{"formula": "Ge₄C", "sg": "#12", "xc": "GFN1-xTB (tight binding)", "unit cell volume [Å³]": 385.8, "number of formula units Z": 4, "volume per atom [Å³]": 19.29}
{"formula": "MoSeTe", "sg": "#156", "xc": "r²SCAN+rVV10", "unit cell volume [Å³]": 69.04, "number of atoms in the cell": 3}
{"formula": "NiAl₂", "sg": "#11", "xc": "mBEEF", "unit cell volume [Å³]": 79.44, "number of atoms in the cell": 6}
{"formula": "Nb₂Ti₂CN₃", "sg": "#65", "xc": "PET-MAD-S 1.6 (machine-learned potential)", "unit cell volume [Å³]": 166.3, "number of atoms in the cell": 16, "volume per atom [Å³]": 10.40}
{"formula": "TlSe-type TlInTe₂", "xc": "r²SCAN0", "unit cell volume [Å³]": 541.6, "number of formula units Z": 4}
{"formula": "TiRuO₄", "sg": "#113", "xc": "MACE-MPA-0 (machine-learned potential)", "unit cell volume (12 atoms) [Å³]": 129.8}
{"formula": "BaIrGe", "sg": "P4/nmm", "xc": "PBEsol", "unit cell volume (6 atoms) [Å³]": 164.8}
{"formula": "InI", "sg": "#225", "xc": "r²SCAN+rVV10", "unit cell volume (Z = 4) [Å³]": 325.8, "volume per atom [Å³]": 40.72}